DFT results

Compound, Space group, Theory, Result
Ba2Pt4CuGe3, P-4m2, r²SCAN, volume of the conventional unit cell (10 atoms) 205.7 Å³
TiNbSi4, F222, PET-OMat-S (machine-learned potential), volume of the conventional unit cell (Z = 4) 348.0 Å³
Mo2C (dimolybdenum carbide), P-3m1, SevenNet-l3i5 (machine-learned potential), volume of the conventional unit cell 38.19 Å³; number of formula units Z 1
K2UO2F4, C2/m, r²SCAN, volume of the conventional unit cell 297.4 Å³; number of atoms in the cell 18; volume per atom 16.52 Å³